{"formula": "boron trifluoride (BF3)", "sg": "P3_121, no. 152", "xc": "optB86b-vdW", "total magnetic moment [μB per formula unit]": 0.00}
{"formula": "Sr2Ti2AsF5", "sg": "R-3m, no. 166", "xc": "r2SCAN+U", "total magnetic moment per formula unit [μB]": 0.00}
{"formula": "GdHf2O5F", "sg": "Imm2, no. 44", "xc": "r²SCAN", "magnetic moment [μB/formula unit]": 0.00}
{"formula": "BiGe4Te5", "sg": "Immm", "xc": "r2SCAN+rVV10", "total magnetic moment [μB per formula unit]": 0.00}